| Compound | Space group | Theory | Result |
|---|---|---|---|
| vanadium(III) chloride (VCl<sub>3</sub>) | R-3, No. 148 | GGA-PBE | volume of the conventional unit cell (hexagonal axes, 24 atoms) 679.0 Å³ |
| Cd4Se3Te | P3m1 | PET-MAD-S 1.6 (machine-learned potential) | unit-cell volume 243.0 Å³; number of atoms in the cell 8 |